First-principles data

amorphous Al₂O₃ covered by Mg₃Al; r²SCAN (remark: a learned potential made the glass); Φm of the separated electrode 3.500 eV
ScCo₂Ni₄ [I4/mmm, no. 139]; r²SCAN; ε1 at 633 nm -5.0; ε2 at 633 nm 25
CaLa₃Pt₈ [R3m, no. 160]; r²SCAN (remark: metallic, and in good metals electrons carry most of the heat); Pugh's ratio B/G 2.48; speed of longitudinal sound waves 4.08 km/s; transverse speed of sound 2.09 km/s; Debye sound velocity vD 2.34 km/s; θD 258 K; minimum lattice thermal conductivity 0.63 W/m-K
Pd₃Pt₃Cu₂ [Pmmm, no. 47]; r²SCAN; C11 268 GPa; C12 173 GPa; C13 198 GPa; C22 261 GPa; C23 184 GPa; C33 268 GPa
Y4Ru2Pt [R-3m]; r²SCAN; σ_abs/V for a small spherical nanoparticle in water at λ = 400–700 nm 19 μm²/μm³; σ_abs/V for a small spherical nanoparticle in water at λ = 700–1350 nm 4.4 μm²/μm³
SrPbH₂O₂ClBr [P3m1, no. 156], superlattice, 1/1 stacking; DD-RSH-CAM; calculated Eg 5.41 eV
WS₂/W₀.₅Mo₀.₅Se₂ heterobilayer; r2SCAN+rVV10 with HSE06 band edges; CBO (WS2 − W0.5Mo0.5Se2) -0.115 eV
Ba₂Mg₃InGe₄ [P4̄m2, no. 115]; r²SCAN; CIELAB lightness L* 74; CIE 1976 a* coordinate -1; b* -8; CIELAB chroma C* 9